DFT results

Within DFT-r2SCAN, SrMgAg2Al2 [P-3m1] is found to have a bulk modulus of 56 GPa.